DFT results

r2SCAN gives rutile hafnium oxide (#136) a unit cell volume (Z = 2) of 74.38 Å³.

PBE predicts that AlGa2N3 (#119) has a unit cell volume of 140.0 Å³ and a number of formula units Z of 2.